{"formula": "GeSb2O6", "sg": "P312", "xc": "r2SCAN+rVV10", "total magnetic moment [μB per formula unit]": 0.00}
{"formula": "Ba3Nb2O8", "sg": "C2", "xc": "r²SCAN", "net magnetisation per formula unit [μ_B]": 0.00}
{"formula": "Ho2SeS2", "sg": "C2", "xc": "r²SCAN", "remark": "4f moments left out", "magnetic moment [μB/formula unit]": 0.00}
{"formula": "CaGd2O4", "sg": "Fd-3m", "xc": "r²SCAN", "net moment [μB/formula unit]": 0.00}
{"formula": "RhScSr2O6", "sg": "Fm-3m", "xc": "r²SCAN", "net magnetisation per formula unit [μ_B]": 2.0}
{"formula": "In2Fe3", "sg": "R-3m", "xc": "GGA-PBEsol", "net magnetic moment [μB per formula unit]": 5.84}
{"formula": "La2Si3O9", "sg": "P63/m", "xc": "r2SCAN+rVV10", "magnetic moment [μB/formula unit]": 0.00}
{"formula": "CrSe (chromium monoselenide)", "sg": "P63/mmc", "xc": "HSE", "magnetic moment [μB/formula unit]": 3.99}
{"formula": "IrPdZn2S5", "sg": "Cmcm", "xc": "r2SCAN+rVV10", "magnetic moment [μB/formula unit]": 0.00}
{"formula": "GaY", "sg": "Cmcm", "xc": "RPBE", "net moment [μB/formula unit]": 0.00}
{"formula": "TlInSnS4", "sg": "P2/m", "xc": "r2SCAN+rVV10", "net moment per formula unit [μB]": 0.00}
{"formula": "KSrPtRuO6", "sg": "P21/m", "xc": "r²SCAN", "magnetic moment [μB per formula unit]": 0.00}
{"formula": "TaAgBa2O5", "sg": "R3", "xc": "r²SCAN", "magnetic moment [μB/formula unit]": 0.00}
{"formula": "Zr3Co2Ge3", "sg": "Cmcm", "xc": "GGA-PBE", "remark": "other calculations of this phase find no net moment", "magnetic moment [μB/formula unit]": 0.71}
{"formula": "AcPtSb", "sg": "P63/mmc", "xc": "r2SCAN+rVV10", "net magnetisation [μB per formula unit]": 0.00}
{"formula": "MnLuTlSe3", "sg": "Cmcm", "xc": "r2SCAN+rVV10", "total spin moment [μB/formula unit]": 0.00}
{"formula": "Y3Te4", "sg": "Pbam", "xc": "r²SCAN", "remark": "the magnetic order is undecided", "total magnetic moment [μB/formula unit]": 0.00}
{"formula": "Hg3As4O12I2", "sg": "P-1", "xc": "r2SCAN+rVV10", "magnetic moment [μB/formula unit]": 0.00}
{"formula": "NiTa2S4", "sg": "P-3m1", "xc": "r2SCAN-L", "remark": "other calculations of this phase find no net moment", "total magnetic moment [μB per formula unit]": 1.23}
{"formula": "ZnGeAsP", "sg": "I212121", "xc": "HSE", "total spin moment per formula unit [μB]": 0.00}
{"formula": "CdLiSb2", "sg": "P4/mmm", "xc": "r²SCAN", "magnetic moment [μB per formula unit]": 0.00}
{"formula": "Bi2FeF8", "sg": "C2/m", "xc": "BEEF-vdW", "remark": "other calculations of this phase find no net moment", "magnetic moment per formula unit [μB]": 4.00}
{"formula": "Bi4Si5O14(AsO4)", "sg": "Pm", "xc": "HSE", "remark": "the magnetic order is undecided", "net moment [μB/formula unit]": 1.00}
{"formula": "Nb2LiO4", "sg": "P-3m1", "xc": "r²SCAN", "magnetic moment per formula unit [μB]": 0.00}